Simulation summary

Compound & Symmetry & Case & Functional & Remark & Result \\
\hline
β-Ga$_2$O$_3$–β-(Al$_x$Ga$_{1-x}$)$_2$O$_3$ (x = 0.125) heterointerface on β-Ga$_2$O$_3$(010) & - & - & a dielectric-dependent hybrid + SOC & - & electron barrier from the first layer into the second 0.221 eV; calculated first layer's gap 5.041 eV; calculated second layer's gap 5.240 eV \\
monoclinic LaNbO$_4$ & - & - & r²SCAN & - & elastic constant (C44) 49.8 GPa; elastic constant (C55) 46.6 GPa; elastic constant (C66) 31.8 GPa; elastic constant (C15) 45.5 GPa; elastic constant (C25) 10.4 GPa; elastic constant (C35) -16.8 GPa \\
alpha-As$_3$V$_4$ & - & - & r²SCAN & - & magnetic moment 0.00 μB per atom \\
CeNa$_2$Sc$_2$Se$_6$ & C2/m, no. 12 & - & r2SCAN+rVV10 & - & electrons per atom (filled shells, Ce 5d) 2.2; electrons per atom (filled shells, Ce 4f) 1.0; band centre from the valence band top (filled shells, Ce 4f) -0.66 eV; electrons per atom (filled shells, Sc 3d) 1.6; electrons per atom (filled shells, Se 4p) 4.7; band centre from the valence band top (filled shells, Se 4p) -1.63 eV \\
Ge2MnSe4 & C2/m & spins up-up-down & HSE06 & - & largest spin moment on one atom 3.957 μB \\
InSn & P4/mmm, no. 123 & uniaxially strained by -1% along [100] & SevenNet-0 (machine-learned potential) & without LO-TO splitting & highest zone-center phonon 47 cm⁻¹ \\
Cl$_8$Np$_2$V & C2/m, no. 12 & - & HSE06 & - & sizes of the largest moments within atomic spheres (Np) 3.67 μB; sizes of the largest moments within atomic spheres (V) 2.50 μB \\
crystalline Ti3HfN4 on amorphous HfO2 & - & - & r²SCAN & a learned potential made the glass & work function of the parted electrode 2.569 eV; unrelaxed work of separation 1.969 J/m² \\
Cs$_3$Pb$_4$Tl$_2$ & Immm, no. 71 & - & HSE06 & - & calculated least direct gap 0.94 eV; calculated band gap with spin-orbit coupling 0.71 eV \\
CrF$_8$Hg$_2$ & C2/m, no. 12 & - & HSE06 & - & calculated band gap 2.68 eV \\
CdMgS$_2$ & Cm, no. 8 & p-type conduction & r2SCAN + SOC & - & highest power factor over relaxation time (300 K) 15 ×10¹⁰ W/(m K² s); highest power factor over relaxation time (600 K) 39 ×10¹⁰ W/(m K² s); highest power factor over relaxation time (900 K) 59 ×10¹⁰ W/(m K² s) \\
Al$_2$Co$_4$CrNi & R$\bar{3}$m, no. 166 & - & PBEsol & - & lowest optical phonon at the zone centre (negative if imaginary) 142.3 cm⁻¹ \\
Ca$_2$InLiO$_4$ & P2/m, no. 10 & - & r²SCAN & - & hole mass (at 3° from [101]) 1.7 m_e; hole mass (along b) 1.9 m_e; hole mass (at 4° from [10−1]) 17 m_e \\
hexagonal GaN & - & zinc dopant on a gallium site adjacent to a vacant gallium site (Zn$_{Ga}$–Va$_{Ga}$) & HSE06 & Zn_Ga–v_Ga(+1) can rearrange into a lower defect; the host may rearrange around Zn_Ga–v_Ga(+1); Zn_Ga–v_Ga can rearrange into a lower defect & binding energy (positive if they attract) (Zn_Ga(0) + v_Ga(+1) → Zn_Ga–v_Ga(+1)) 1.60 eV \\
Bi2Sb2Te & R-3m & - & r2SCAN+rVV10 & - & spin polarisation of the current, negative for the minority spin 0.00 %; root-mean-square Fermi velocity 12.97 10⁵ m/s; lowest plasma frequency of any direction 8.50 eV; resistivity times mean free path 8.6 10⁻¹⁶ Ω m²; resistivity times mean free path, along the best axis 7.8 10⁻¹⁶ Ω m²; resistivity times mean free path, along the worst axis 9.0 10⁻¹⁶ Ω m² \\
La$_2$S$_2$Te & P$\bar{3}$m1, no. 164 & - & r2SCAN+rVV10 and r2SCAN & - & electron Frohlich coupling 1.43; electron polaron binding 42 meV; electron polaron mass 0.83 m_e; hole Frohlich coupling 1.36; hole polaron binding 40 meV; hole polaron mass 0.73 m_e \\
amorphous Ga$_{0.19}$Te$_{0.81}$ & - & - & r2SCAN+rVV10 & a learned potential made the glass & density 5.483 g/cm³; Young's modulus 20.478 GPa; mean coordination 2.702; mean bond length 2.730 Å; formation energy -0.078 eV/atom \\
CsTlFeBr4 & P21/m & - & HSE06 & - & sizes of the largest moments within atomic spheres (Fe) 3.52 μB \\
InGe2Sb & I-42d & - & LDA & - & density of states within about 0.2 eV of the Fermi level 0.041 states/eV per atom \\
KNbO$_3$–AgTaO$_3$ heterointerface on SrTiO$_3$(001) & - & - & a dielectric-dependent hybrid + SOC & this method failed a lab check: barrier for electrons & electron barrier from the first layer into the second 0.872 eV \\
MgO$_4$Te & I$\bar{4}$, no. 82 & - & PBEsol & - & elastic constant C33 12.64 GPa; elastic constant C44 4.38 GPa; Poisson's ratio (Hill average) 0.271 \\
Ag$_2$AsCuO$_4$ & P1, no. 1 & - & r²SCAN & signs depend on the cell's orientation & second-harmonic coefficient (d11) -254 pm/V; second-harmonic coefficient (d13) -150 pm/V; second-harmonic coefficient (d22) 138 pm/V; second-harmonic coefficient (d12) -102 pm/V; second-harmonic coefficient (d32) 69.9 pm/V; second-harmonic coefficient (d33) 52.1 pm/V \\
VWCr3 & Cmcm & - & r²SCAN & - & calculated band gap 0.00 eV \\
Al$_3$Ti$_2$V & Cmmm, no. 65 & (010) face, TiAl-terminated, with VAl beneath & r²SCAN & - & outer atoms move out from slab middle (Ti) -0.04 Å; outer atoms move out from slab middle (Al) -0.04 Å \\